First-principles data

With r2SCAN, we obtain for rhombohedral C1 N2 Na5 (space group R-3m, rhombohedral) a width of the clear window above the lowest plasmon of 7.60 eV, a width of the hyperbolic range of photon energy of 0.57 eV, a chroma C* of 9, a lightness L* of 91, a redness a* of -6 and a yellowness b* of 7.

With r2SCAN, we obtain for Ag4TeS7 (space group Pm) a width of the clear window above the lowest plasmon of 0.00 eV, a width of the hyperbolic range of photon energy of 0.00 eV, a chroma C* of 26, a lightness L* of 45, a redness a* of 25 and a yellowness b* of 6.

With r2SCAN, we obtain for orthorhombic Li2 Mg1 Pb3 (space group Cmmm, orthorhombic) a width of the clear window above the lowest plasmon of 0.00 eV, a width of the hyperbolic range of photon energy of 0.00 eV, a chroma C* of 8, a lightness L* of 97, a redness a* of -2 and a yellowness b* of 7.

Calculations on tetragonal Mg2 Na3 Rb2 Sb6 (space group P4mm, tetragonal) with r2SCAN yield a width of the clear window above the lowest plasmon of 0.06 eV, a width of the hyperbolic range of photon energy of 1.33 eV, a chroma C* of 53, a lightness L* of 82, a redness a* of -11 and a yellowness b* of 52.

With r2SCAN, we obtain for RbBa3Bi4O12 (space group Im-3m) a width of the clear window above the lowest plasmon of 0.56 eV, a width of the hyperbolic range of photon energy of 0.00 eV, a chroma C* of 22, a lightness L* of 28, a redness a* of -4 and a yellowness b* of -21.

Calculations on orthorhombic Cl6 O2 Pb1 W2 (space group Immm, orthorhombic) with r2SCAN+rVV10 yield a width of the clear window above the lowest plasmon of 1.50 eV, a width of the hyperbolic range of photon energy of 1.61 eV, a chroma C* of 15, a lightness L* of 48, a redness a* of 14 and a yellowness b* of 5.

With r2SCAN, we obtain for hexagonal Bi1 Pb1 Sr1 (space group P63/mmc, hexagonal) a width of the clear window above the lowest plasmon of 0.00 eV, a width of the hyperbolic range of photon energy of 0.00 eV, a chroma C* of 2, a lightness L* of 82, a redness a* of -1 and a yellowness b* of -2.

Calculations on MgPtPb (space group F-43m) with r2SCAN+rVV10 yield a width of the clear window above the lowest plasmon of 0.00 eV, a width of the hyperbolic range of photon energy of 0.00 eV, a chroma C* of 46, a lightness L* of 86, a redness a* of -3 and a yellowness b* of 46.